Computed values

| crystal | space group | case | method | vacuum work function [eV] |
|---|---|---|---|---|
| HfNb2CN2 | I4mm | (110) surface, 8.9 Å film | HISS | 2.87 |
| ScAu2(101) surface | I4/mmm, no. 139 | top layer Au, then Au | r²SCAN | 4.43 |
| Y3Ni2In3 | P-62m | (11-21) surface, ending in 2 Ni over 2 Y | r²SCAN | 3.49 |
| Y2Ir5B4 | Fmmm | (010) surface, ending in 2 B over 4 Ir | r²SCAN | 5.15 |